DFT results

r2SCAN shifted to the HSE06 gap predicts that lithium cobalt hydride (Li3CoH6) (space group #12) has an E_onset (direct absorption, α = 1/μm) of 5.21 eV, a computed E_onset − E_g of 0.70 eV, an E_onset (direct absorption, α = 10/μm) of 5.61 eV, a 589 nm absorption coefficient due to k-conserving transitions of 0.00 per μm and an ideal solar conversion efficiency of a 0.5 micron thick PV cell without phonon-assisted absorption of 0.0 %. DD-RSH-CAM predicts that Co_i in ordered PbZr0.5Ti0.5O3 (space group #160) (remark: further charges may be stable) has a (+4/+3) transition level above the valence band of 0.17 eV, a (+4/+3) transition level below the conduction band of 4.20 eV, a (+3/+2) triple donor level above the valence band of 1.68 eV, a (+3/+2) triple donor level below the conduction band of 2.69 eV, a (+2/+1) double donor level above the valence band of 2.93 eV and a (+2/+1) double donor level below the conduction band of 1.43 eV. DFT (r2SCAN) gives the Sr-Rh compound Sr5Rh3 (space group #193) a mean Bader effective charge Q_B of Sr of 1.16 e and a mean Bader effective charge Q_B of Rh of -1.94 e. hybrid DFT (HSE06) predicts that La2WO6 (space group Fddd) has a computed energy band gap of 3.9 eV. DFT (r2SCAN) gives the Rh-Sn compound RhSn2 (space group #140) (300 K) a median mean free path of heat carriers of 13 nm, a median v_g (heat carriers) of 2.3 km/s and a median heat-carrier lifetime of 5.5 ps. r2SCAN+U predicts that sodium iron rhenium oxide (Na2FeReO6) (space group #148) has a largest sphere-integrated spin magnetic moment of 4.00 μ_B. r2SCAN+rVV10 predicts that lanthanum indium selenide (La6InSe5) (space group #12) has a mean atomic volume of 29 Å3/atom. r2SCAN+rVV10 gives I4/mmm TaNi2(001) on I4/mcm Ba3TiS5(001) a d_min (film–substrate) of 2.30 angstrom and a dipole potential step across the interface of 1.00 eV. r2SCAN+rVV10 predicts that ordered W0.75Mo0.25Se2 (space group #187) (600 K) has a κ-weighted median phonon group velocity for transport along the least conductive direction of 1.3 km/s and a κ-weighted median phonon lifetime for transport along the least conductive direction of 98 ps. DFT (r2SCAN) gives the Hf-Rh-Zn compound Hf4Rh3Zn (space group #139) a plasma energy ħω_p of 3.85 eV, a Fermi velocity v_F (rms) of 4.24 ×10⁵ m/s, a bulk resistivity × electron mean free path of 15.0 ×10⁻¹⁶ Ω m², a minimum plasma frequency of 3.61 eV, a ħω_p (max) of 4.29 eV and a figure of merit ρλ along the optimal transport axis of 11.7 ×10⁻¹⁶ Ω m². AM05 gives ordered Sr2Zn0.5Cd0.5 (space group #65) a density of states within about 0.4 eV of the Fermi energy of 0.903 states/eV per atom. r2SCAN+rVV10 gives P63/mmc Zn(0001) on P63/mmc Cr2AlC(0001) an interfacial work of separation of 3.71 J m-2, a d_min (film–substrate) of 2.45 angstrom and a contact potential difference of -0.27 eV. r2SCANh gives rubidium silver rhodium fluoride (RbAg2RhF6) (space group #148) (under biaxial strain of +1.6% in the (11-20) plane) a computed energy band gap of 3.2 eV. r2SCAN+rVV10 predicts that a La (111)/KBr (001) (rock salt structure) stack (remark: this method failed a lab check: a work of adhesion's change between two substrates) has an interfacial work of separation of 0.40 J m-2, a work of adhesion (limited to the metal's work of cohesion) of 0.40 J m-2 and an equilibrium contact angle of 122 degrees. r2SCAN + spin-orbit coupling predicts that Ba8As5Br (space group #82) has a spin-orbit split-off energy of 0.24 eV, a spin splitting of the valence band of 23 meV, a valence-band spin-splitting coefficient α of 0.24 eV Å and a spin-splitting energy ΔE (CB) of 0.00 meV. PET-OMat-S (machine-learned potential) gives Cu7Ge (space group Fm-3m) a lowest optical phonon frequency at Γ (imaginary shown as negative) of 94.02 cm⁻¹. r2SCAN with HSE06 band edges gives Cl_S in ordered MgSe0.2S0.8 (space group #139) (at (0, 0, 0.1), Wyckoff 4e, for the growth condition that minimizes the defect's E_f) a defect formation energy of the +1 charge state for E_F at the valence band edge of -2.39 eV and a defect formation energy of the 0 charge state for E_F at the valence band edge of 1.10 eV. r2SCAN+rVV10 shifted to the HSE06 gap predicts that C21H16NOP (space group #2) has an E_onset (direct absorption, α = 1/μm) of 3.40 eV, a computed E_onset − E_g of 0.03 eV, an E_onset (direct absorption, α = 10/μm) of 3.56 eV, a 589 nm absorption coefficient due to k-conserving transitions of 0.00 per μm and an ideal solar conversion efficiency of a 0.5 micron thick PV cell without phonon-assisted absorption of 1.6 %. DFT (r2SCAN) gives ordered Zr0.5Ti0.5O2 (space group #65) a n(Zr 4d) per atom summed over filled states of 1.7, a centroid of the occupied Zr 4d PDOS (E_VBM = 0) of -3.57 eV, a n(Ti 3d) per atom summed over filled states of 1.9, a centroid of the occupied Ti 3d PDOS (E_VBM = 0) of -3.46 eV, a n(O 2p) per atom summed over filled states of 4.9 and a centroid of the occupied O 2p PDOS (E_VBM = 0) of -2.55 eV. DFT (r2SCAN) gives SnGe2N4 (space group #74) a lowest optical phonon frequency at Γ (imaginary shown as negative) of 110.0 cm⁻¹, a lattice thermal conductivity (κ_xx + κ_yy + κ_zz)/3 at 300 K of 26.73 W m-1 K-1 and a lattice thermal conductivity (κ_xx + κ_yy + κ_zz)/3 at 300 K with one isotope per element of 27.87 W m-1 K-1. DFT (r2SCAN) gives the Ti-Pt-Ga compound TiPtGa (space group #194) a plasma energy ħω_p of 3.51 eV, a Fermi velocity v_F (rms) of 4.10 ×10⁵ m/s, a bulk resistivity × electron mean free path of 17.9 ×10⁻¹⁶ Ω m², a minimum plasma frequency of 3.31 eV, a ħω_p (max) of 3.60 eV and a figure of merit ρλ along the optimal transport axis of 17.8 ×10⁻¹⁶ Ω m². DFT (r2SCAN) gives BaIn6Sn2 (space group P4/mmm) a n(Ba 5p) per atom summed over filled states of 6.0, a centre of gravity of the occupied Ba 5p states with respect to the Fermi energy of -14.15 eV, a n(In 5s) per atom summed over filled states of 1.3, a centre of gravity of the occupied In 5s states with respect to the Fermi energy of -4.50 eV, a n(In 5p) per atom summed over filled states of 1.7 and a centre of gravity of the occupied In 5p states with respect to the Fermi energy of -3.50 eV. r2SCAN+rVV10 gives tantalum bromide (Ta3Br7) (space group #64) a pressure coefficient of the band gap dE_g/dP of 38.2 meV/GPa, a computed band-gap deformation potential dE_g/d ln V of -0.73 eV, a computed derivative of the smallest direct gap with respect to ln V of -0.72 eV and a bulk modulus B of 19.1 GPa. r2SCAN+rVV10 gives CrS6F2 (space group #12) a ρ_calc of 2.81 g cm⁻³.